| formula | space group | case | method | result |
|---|---|---|---|---|
| Pd3Cu12Au | P4/mmm | - | r2SCAN | ΔE$_{hull}$ 1 meV/atom; E$_{coh}$ 3.99 eV atom⁻¹; DOS at E$_{F}$ 0.32 per eV per atom; bare electronic specific heat coefficient γ 12.0 mJ/(mol K²); mass density 10.59 g/cc; formation energy per atom including spin-orbit coupling -0.091 eV atom⁻¹ |
| monoclinic Zr$_{3}$Au$_{6}$Fe$_{2}$Co | C2/m, #12 | - | PBEsol+DMFT | linear specific heat coefficient γ 13.91 mJ/(mol K²) |
| orthorhombic Ba$_{4}$MgSi$_{2}$N$_{6}$ | Fddd, #70 | - | r2SCAN | S$_{vib}$ at 50 K 38 J/(mol K); S$_{vib}$ at 100 K 108 J/(mol K); S$_{vib}$ at 200 K 224 J/(mol K); S$_{vib}$ at 298 K 315 J/(mol K); S$_{vib}$ at 600 K 510 J/(mol K); S$_{vib}$ at 1000 K 667 J/(mol K) |
| hexagonal Zr$_{6}$IrSn$_{2}$ | P$\bar{6}$2m, #189 | - | r2SCAN | ΔE$_{hull}$ 4 meV/atom; E$_{coh}$ 5.94 eV atom⁻¹; DOS at E$_{F}$ 0.93 per eV per atom; bare electronic specific heat coefficient γ 19.62 mJ/(mol K²); mass density 8.18 g/cc; formation energy per atom including spin-orbit coupling -0.629 eV atom⁻¹ |
| Ni2In2Sb | P-3m1 | on the lattice of Au2In2Sb | PBEsol+DMFT | linear specific heat coefficient γ 9.290 mJ/(mol K²) |
| orthorhombic YMgNi$_{2}$ | Amm2, #38 | - | r2SCAN | ΔE$_{hull}$ 76 meV/atom; E$_{coh}$ 4.02 eV atom⁻¹; DOS at E$_{F}$ 0.57 per eV per atom; bare electronic specific heat coefficient γ 5.40 mJ/(mol K²); mass density 5.38 g/cc |
| orthorhombic Nb$_{3}$B$_{4}$ | Immm, #71 | uniaxial strain ε = +1.2% along [100] | PBEsol+DMFT | linear specific heat coefficient γ 5.166 mJ/(mol K²) |
| tetragonal HfCr$_{2}$N | P4/nmm, #129 | - | PBEsol+DMFT | linear specific heat coefficient γ 6.912 mJ/(mol K²) |